DFT results

RuTa$_{2}$NbO$_{8}$ (Cmmm) was studied in DFT-LDA, where its enthalpy of formation equals -2.67 eV per atom.
Within r²SCAN+rVV10, AlSCl (Pmn2$_{1}$) is found to have an enthalpy of formation of -1.52 eV per atom.
BNH2 (R3m) was studied in r²SCAN+rVV10, where its enthalpy of formation equals -0.66 eV per atom.
Within r²SCAN+rVV10, Ca$_{2}$Ag$_{2}$I (R-3m) is found to have an enthalpy of formation of -0.66 eV per atom.
Within r2SCAN meta-GGA, AgPN$_{2}$ (I-42d) (remark: doubtful: it includes the strain energy of another functional's geometry) is found to have an enthalpy of formation of -0.11 eV per atom.
Cu$_{5}$Fe$_{3}$Cr$_{2}$S$_{10}$ (P1) was studied in r2SCAN meta-GGA, where its enthalpy of formation equals -0.60 eV per atom.
In$_{2}$Sn (Fm-3m) was studied in MACE-MPA-0 (machine-learned potential), where its enthalpy of formation equals 0.06 eV per atom.
KBa$_{3}$Bi$_{4}$O$_{12}$ (Im-3m) was studied in r2SCAN meta-GGA, where its enthalpy of formation equals -1.83 eV per atom.
Within r2SCAN meta-GGA, Li$_{5}$MoAs$_{3}$ (C2/m) is found to have an enthalpy of formation of -0.64 eV per atom.
KBaSrBiO5 (Cc) was studied in r2SCAN meta-GGA, where its enthalpy of formation equals -1.97 eV per atom.
Within r2SCAN meta-GGA, CsPt$_{4}$P (P4/mmm) is found to have an enthalpy of formation of -0.21 eV per atom.
K$_{2}$TeS$_{2}$ (Imm2) was studied in r2SCAN meta-GGA, where its enthalpy of formation equals -0.94 eV per atom.